{"compound": "Ga5Yb", "space_group": "#139", "method": "r²SCAN", "energy above the convex hull [meV per atom]": 5, "cohesive energy [eV per atom]": 3.06, "Fermi-level density of states [per eV per atom]": 0.29, "unrenormalised electronic heat capacity coefficient [mJ/(mol K²)]": 4.14, "density [g/cm^3]": 7.46, "DFT+SOC formation energy [eV per atom]": -0.350}
{"compound": "Be4TeO7", "space_group": "F-43m", "method": "r²SCAN", "heat capacity at constant volume (50 K) [J/(mol K)]": 8, "heat capacity at constant volume (100 K) [J/(mol K)]": 36, "heat capacity at constant volume (200 K) [J/(mol K)]": 109, "heat capacity at constant volume (298 K) [J/(mol K)]": 169, "heat capacity at constant volume (600 K) [J/(mol K)]": 253, "heat capacity at constant volume (1000 K) [J/(mol K)]": 281}
{"compound": "Ti6FeN4", "space_group": "#63", "method": "r²SCAN", "energy above the convex hull [meV per atom]": 43, "cohesive energy [eV per atom]": 6.21, "Fermi-level density of states [per eV per atom]": 0.44, "unrenormalised electronic heat capacity coefficient [mJ/(mol K²)]": 11.3, "density [g/cm^3]": 5.56}
{"compound": "Mo2Co3Pt4", "space_group": "C2/m", "method": "PBEsol+DMFT", "electronic specific heat coefficient Cel/T [mJ/(mol K²)]": 47.781}
{"compound": "InAg6Ni3Sb", "space_group": "#8", "system": "under uniaxial strain of -1% in the [010] direction", "method": "PBEsol+DMFT", "electronic specific heat coefficient Cel/T [mJ/(mol K²)]": 20.55}
{"compound": "VCoRuSi", "space_group": "F-43m", "method": "r²SCAN", "energy above the convex hull [meV per atom]": 18, "cohesive energy [eV per atom]": 5.63, "Fermi-level density of states [per eV per atom]": 0.31, "unrenormalised electronic heat capacity coefficient [mJ/(mol K²)]": 2.96, "density [g/cm^3]": 8.14}
{"compound": "amorphous Zr54Hf38Lu8 oxide", "method": "r2SCAN+rVV10", "remark": "a learned potential made the glass", "phonon entropy Sph (T = 300 K) [k_B per atom]": 2.37, "zero-point vibrational energy (ZPVE) [meV per atom]": 67.0}
{"compound": "Al4Ag4Sr", "space_group": "#87", "method": "r²SCAN", "energy above the convex hull [meV per atom]": 34, "cohesive energy [eV per atom]": 3.26, "Fermi-level density of states [per eV per atom]": 0.18, "unrenormalised electronic heat capacity coefficient [mJ/(mol K²)]": 3.78, "density [g/cm^3]": 5.52}
{"compound": "AlCo3Zr2", "space_group": "#194", "method": "PBEsol+DMFT", "electronic specific heat coefficient Cel/T [mJ/(mol K²)]": 13.524}
{"compound": "CrMg2N3", "space_group": "#36", "method": "r²SCAN", "S_vib at 50 K [J/(mol K)]": 3.0, "S_vib at 100 K [J/(mol K)]": 15.6, "S_vib at 200 K [J/(mol K)]": 53.4, "S_vib at 298 K [J/(mol K)]": 90.0, "S_vib at 600 K [J/(mol K)]": 175.8, "S_vib at 1000 K [J/(mol K)]": 247.2}
{"compound": "Mn8CrVTa6", "space_group": "#139", "method": "PBEsol+DMFT", "electronic specific heat coefficient Cel/T [mJ/(mol K²)]": 20.24}
{"compound": "BeCsF3", "space_group": "#62", "method": "r²SCAN", "heat capacity at constant volume (50 K) [J/(mol K)]": 37.0, "heat capacity at constant volume (100 K) [J/(mol K)]": 59.0, "heat capacity at constant volume (200 K) [J/(mol K)]": 83.5, "heat capacity at constant volume (298 K) [J/(mol K)]": 97.5, "heat capacity at constant volume (600 K) [J/(mol K)]": 115.0, "heat capacity at constant volume (1000 K) [J/(mol K)]": 121.0}